formula  space group  system  theory  remark  result
interface of Al0.5625Ga0.4375P0.6875Sb0.3125 with ZnS0.25Se0.625Te0.125 on Ge(110)  -  -  HSE06 with spin–orbit coupling  this method failed a lab check: barrier for electrons  conduction band offset (ZnS0.25Se0.625Te0.125 relative to Al0.5625Ga0.4375P0.6875Sb0.3125) -0.172 eV
orthorhombic Al3Fe2Mn  Cmmm  -  r2SCAN meta-GGA  -  net magnetization 0.0 μB/atom
triclinic MnAg2KCl6  P1  -  r2SCAN+U+rVV10  -  Ag 4d projected DOS at the Fermi level (states/eV per Ag atom) 0.37; Mn 3d projected DOS at the Fermi level (states/eV per Mn atom) 0.038; Cl 3p projected DOS at the Fermi level (states/eV per Cl atom) 0.18
Rb2CuFeSe4  Fddd  -  r2SCAN with spin–orbit coupling  -  magnetocrystalline anisotropy constant 0.72 MJ/m³; anisotropy energy E_ani 0.98 meV per magnetic atom; spin magnetization μ₀M 0.16 T
ordered LaAs0.5Sb0.5  -  slab cut parallel to the (110) plane, about 9 Å thick ({100} on the underlying cubic axes), with Sc for the outermost La  DFT (PBEsol)  -  work function Φ 4.6 eV
InAl3PAs3  Pmm2  at 4 GPa  r2SCAN+D3(BJ)-ATM  -  atomic volume 22 Å³ per atom
orthorhombic GaZn2Rh6Hf3  Immm  -  HSE06 hybrid DFT  -  atomic volume 15 Å³ per atom
tetragonal AgPt4Fe3  P4/mmm  -  r2SCAN meta-GGA  -  zz component of the Ag electric-field-gradient tensor in its principal axis system -1.99 ×10²¹ V/m²; Ag-site field-gradient asymmetry parameter 0.00
monoclinic Au2BaGeSe2S2  C2  -  r2SCAN+rVV10  -  average Bader charge of Ba 1.55 e; average Bader charge of Au 0.02 e; average Bader charge of Ge 1.20 e; average Bader charge of Se -0.61 e; average Bader charge of S -0.79 e
tetragonal SnFeCu2S4  P-42m  -  r2SCAN meta-GGA  -  5p-projected electron count per Sn site in the occupied bands 1.9; 3p-projected electron count per S site in the occupied bands 4.8; occupied S 3p band centre relative to E_F -4.44 eV
trigonal InGeTe3  P-31m  (0001) surface  r2SCAN+rVV10  -  surface energy σ 0.1 J/m²
amorphous Ge28Se37S35  -  -  r2SCAN+rVV10  a learned potential made the glass  ion-clamped dielectric constant 5.14; ε_static 6.89
orthorhombic YB  Cmcm  -  r2SCAN+rVV10  -  elastic constant C44 30.8 GPa; elastic constant C55 57.7 GPa; elastic constant C66 41.0 GPa
orthorhombic UTlSeS2  Pmmn  -  r2SCAN+rVV10  -  effective electron mass in the a direction 0.71 m_0; electron m* (∥ c) 1.6 m_0; effective electron mass in the b direction 4.3 m_0
orthorhombic GaKSb4  Pnma  Si(Ga) defect, 1 in 8  DFT (PBEsol)  doubtful  energy of substitution 0.6 eV
monoclinic AlYSrS4  P21/m  -  r2SCAN meta-GGA  -  average volume of strontium atoms by Bader partitioning 19.3 Å³; average volume of yttrium atoms by Bader partitioning 14.9 Å³; average volume of aluminum atoms by Bader partitioning 4.7 Å³; average volume of sulfur atoms by Bader partitioning 31.7 Å³